Computed values

- tetragonal Y2Ca3Si3O12 in I41/acd, No. 142: r2SCAN+U ΔSCF, scaled to measurement estimated energy of the first Ce³⁺ 4f–5d absorption band 2.44 eV
- monoclinic CuSrBaO3 in C2/m, No. 12: r2SCAN second-order elastic constant C44 48.5 GPa, second-order elastic constant C55 41.9 GPa, second-order elastic constant C66 59.3 GPa, second-order elastic constant C15 13.1 GPa, second-order elastic constant C25 4.0 GPa, second-order elastic constant C35 -1.7 GPa